Simulation summary

Calculations on LaScPS [R3m] with DFT (PBEsol) yield a cell volume V (hexagonal axes) of 256.7 Å³ and a number of atoms in the cell of 12.

Calculations on Ca₃MgSn₂ [Ibam, No. 72] with r2SCAN meta-GGA yield a unit cell volume of 732.2 Å³ and a number of atoms in the cell of 24.

With PET-OMat-S (machine-learned potential), we obtain for NbSiC₂ [P6₃mc, No. 186] a volume of the unit cell of 99.69 Å³, a number of formula units Z of 2 and a volume per atom of 12.46 Å³.

Calculations on SmBi2O4Cl [P4/mmm] with PET-OMat-S (machine-learned potential) yield a unit cell volume (8 atoms) of 141.7 Å³ and a volume per atom of 17.71 Å³.

With r2SCAN meta-GGA, we obtain for KZr2Au3Ga3 [P-6m2] a conventional cell volume of 194.2 Å³ and a number of formula units Z of 1.

Calculations on Pb₂BiVO₆ [P4/mmm, No. 123] with DFT (PBEsol) (remark: not the ground state) yield a cell volume of 140.3 Å³ and a number of atoms in the cell of 10.

Calculations on HgPu2F7 [Cmmm] with r2SCAN meta-GGA yield a unit cell volume (Z = 2) of 396.2 Å³.

Calculations on Nb₂WMo [Pmmm, No. 47] with r2SCAN meta-GGA yield a cell volume V (4 atoms) of 66.85 Å³.

Calculations on Nb2Mn3Co [R-3m] with DFT (PBEsol) yield a cell volume V (hexagonal axes) of 225.8 Å³, a number of formula units Z of 3 and a volume per atom of 12.55 Å³.

Calculations on Ba₂Sr₇ [P-3m1, No. 164] with MACE-MPA-0 (machine-learned potential) yield a conventional cell volume (Z = 1) of 504.1 Å³ and a volume per atom of 56.02 Å³.

With vdW-DF3-opt1, we obtain for GeCd2Zn3O6 [R3] a unit cell volume (hexagonal axes) of 483.4 Å³, a number of atoms in the cell of 36 and a volume per atom of 13.43 Å³.

Calculations on NaCo₃CrS₅ [Cm, No. 8] with r2SCAN meta-GGA yield a conventional cell volume of 715.2 Å³ and a number of formula units Z of 4.

Calculations on TiTa₂S₂Se₄ [P3m1, No. 156] with r²SCAN+D3(BJ) yield a cell volume of 195.9 Å³, a number of formula units Z of 1 and a volume per atom of 21.77 Å³.

With r2SCAN meta-GGA, we obtain for Mo₂RuNi [P4/mmm, No. 123] a cell volume V of 54.83 Å³ and a number of atoms in the cell of 4.

Calculations on MnCo5Pt2 [I4/mmm] with SevenNet-l3i5 (machine-learned potential) yield a unit-cell volume (16 atoms) of 198.1 Å³.

With DFT (PBEsol), we obtain for IrPd₇ [Fm-3m, No. 225] a cell volume (32 atoms) of 461.9 Å³.